Computed values

## amorphous Hf-Mg-La-O (cation ratio Hf:Mg:La = 55:40:5)
r²SCAN+rVV10 results
remark: a learned potential made the glass; this method failed its lab check; its conductivities tend to be low
Allen-Feldman thermal conductivity (600 K): 0.982 W/(m K)

## amorphous silicon-selenium (13 at.% Si and 87 at.% Se)
r²SCAN+rVV10 results
remark: a learned potential made the glass; this method failed its lab check; its conductivities tend to be low
Allen-Feldman thermal conductivity (100 K): 0.114 W/(m K)
Allen-Feldman thermal conductivity (150 K): 0.120 W/(m K)
Allen-Feldman thermal conductivity (200 K): 0.123 W/(m K)
Allen-Feldman thermal conductivity (250 K): 0.124 W/(m K)
Allen-Feldman thermal conductivity (400 K): 0.126 W/(m K)
Allen-Feldman thermal conductivity (500 K): 0.127 W/(m K)

## amorphous Sn-Zn-Hf-O (cation ratio Sn:Zn:Hf = 62:24:14)
r²SCAN+rVV10 results
remark: a learned potential made the glass; this method failed its lab check; its conductivities tend to be low
Allen-Feldman thermal conductivity (600 K): 0.927 W/(m K)

## amorphous Sb22Te40Se38
r²SCAN+rVV10 results
remark: a learned potential made the glass; this method failed its lab check; its conductivities tend to be low
Allen-Feldman thermal conductivity (600 K): 0.158 W/(m K)